Crystal & Symmetry & Functional & Result \\
\hline
CdMg$_{2}$O$_{3}$ & #164 & DFT-r2SCAN & unit cell volume 63.24 Å³; number of formula units Z 1; volume per atom 10.54 Å³ \\
LaSrPTe & #160 & SevenNet-l3i5 (machine-learned potential) & unit cell volume (hexagonal axes) 389.0 Å³; number of formula units Z 3 \\
AgHoSrTe$_{3}$ & #11 & r²SCAN+rVV10 & volume of the conventional unit cell (Z = 2) 372.4 Å³; volume per atom 31.03 Å³ \\
TiWPtAl & P4mm & TPSS & cell volume V 60.88 Å³; number of atoms in the cell 4 \\
TiTe & #109 & DFT (LDA) & unit-cell volume (8 atoms) 162.4 Å³ \\
In$_{2}$NiMg & #63 & DFT-r2SCAN & unit cell volume 306.2 Å³; number of atoms in the cell 16; volume per atom 19.14 Å³ \\
NaWO$_{3}$(OH)·H$_{2}$O & #4 & r²SCAN+rVV10 & unit-cell volume 197.8 Å³; number of atoms in the cell 20 \\
NiPtIr$_{2}$Si$_{4}$ & #6 & DFT-PBEsol & conventional cell volume (Z = 1) 111.2 Å³ \\
Mg7HgO8 & R-3m & PET-OMat-S+D3(BJ) (machine-learned potential) & volume of the conventional unit cell (hexagonal axes, 48 atoms) 479.2 Å³ \\
In$_{2}$GeSTe$_{2}$ & #42 & PET-OMAD-S (machine-learned potential) & unit cell volume (24 atoms) 612.4 Å³ \\
BeLiBN$_{2}$ & #67 & DFT-r2SCAN & volume of the unit cell 197.6 Å³; number of formula units Z 4 \\
Au$_{3}$Rh$_{2}$NiAg$_{6}$ & #65 & DFT-r2SCAN & cell volume V (Z = 2) 390.1 Å³ \\
C9H15F6N3O3PRe & P21 & r²SCAN+rVV10 & unit-cell volume (Z = 2) 722.0 Å³; volume per atom 9.500 Å³ \\
ZnTlY$_{3}$P$_{4}$ & #215 & PET-OMat-S (machine-learned potential) & unit cell volume (9 atoms) 274.0 Å³; volume per atom 30.45 Å³ \\
BaYLiTe3 & Cmcm & PET-OMAD-S (machine-learned potential) & volume of the unit cell (24 atoms) 743.9 Å³; volume per atom 31.00 Å³ \\
InAlSc$_{4}$N$_{6}$ & #12 & PET-OMat-S (machine-learned potential) & cell volume (24 atoms) 271.1 Å³; volume per atom 11.30 Å³ \\